Simulation summary

Calculations on Ni9Se8 (Fm-3m, cubic) with r²SCAN yield an unscreened plasma frequency of 2.81 eV, an rms band velocity at the Fermi level of 2.76 ×10⁵ m/s, an electrical resistivity times electron MFP of 18.5 ×10⁻¹⁶ Ω m² and a transport spin polarisation of 42 %. With r²SCAN, we obtain for MnCoZn (P3m1, trigonal) an unscreened plasma frequency of 5.97 eV, an rms band velocity at the Fermi level of 5.07 ×10⁵ m/s, an electrical resistivity times electron MFP of 10.1 ×10⁻¹⁶ Ω m², a lowest plasma frequency ωp of 5.04 eV, a maximum plasma frequency of 6.38 eV and a best-axis ρλ of 9.04 ×10⁻¹⁶ Ω m². Calculations on Ti3NbPd (C2/m, monoclinic) with r²SCAN yield an unscreened plasma frequency of 3.31 eV, an rms band velocity at the Fermi level of 2.47 ×10⁵ m/s, an electrical resistivity times electron MFP of 11.9 ×10⁻¹⁶ Ω m², a lowest plasma frequency ωp of 2.22 eV, a maximum plasma frequency of 4.43 eV and a best-axis ρλ of 6.89 ×10⁻¹⁶ Ω m². Calculations on Sr3Zn2 (R-3c) with r²SCAN yield an unscreened plasma frequency of 2.06 eV, an rms band velocity at the Fermi level of 3.36 ×10⁵ m/s, an electrical resistivity times electron MFP of 42.6 ×10⁻¹⁶ Ω m², a lowest plasma frequency ωp of 1.79 eV, a maximum plasma frequency of 2.52 eV and a best-axis ρλ of 30.3 ×10⁻¹⁶ Ω m². Calculations on UFeAl (Amm2, orthorhombic) with r²SCAN yield an unscreened plasma frequency of 2.54 eV, an rms band velocity at the Fermi level of 1.95 ×10⁵ m/s, an electrical resistivity times electron MFP of 19.5 ×10⁻¹⁶ Ω m², a lowest plasma frequency ωp of 2.03 eV, a maximum plasma frequency of 3.18 eV and a best-axis ρλ of 14.0 ×10⁻¹⁶ Ω m². Calculations on Pd4As3Se5 (R3, rhombohedral) with r²SCAN yield an unscreened plasma frequency of 2.78 eV, an rms band velocity at the Fermi level of 3.68 ×10⁵ m/s, an electrical resistivity times electron MFP of 25.7 ×10⁻¹⁶ Ω m², a lowest plasma frequency ωp of 2.56 eV, a maximum plasma frequency of 3.18 eV and a best-axis ρλ of 20.5 ×10⁻¹⁶ Ω m². Calculations on ZnGa3Al12 (P4/mmm, tetragonal) with r²SCAN yield an unscreened plasma frequency of 10.79 eV, an rms band velocity at the Fermi level of 14.0 ×10⁵ m/s, an electrical resistivity times electron MFP of 6.24 ×10⁻¹⁶ Ω m², a lowest plasma frequency ωp of 10.52 eV, a maximum plasma frequency of 10.92 eV and a best-axis ρλ of 6.06 ×10⁻¹⁶ Ω m². Calculations on Ti5NbIn4 (P4/mmm, tetragonal) with r²SCAN yield an unscreened plasma frequency of 2.65 eV, an rms band velocity at the Fermi level of 2.89 ×10⁵ m/s, an electrical resistivity times electron MFP of 22.7 ×10⁻¹⁶ Ω m², a lowest plasma frequency ωp of 0.85 eV, a maximum plasma frequency of 3.19 eV and a best-axis ρλ of 15.8 ×10⁻¹⁶ Ω m².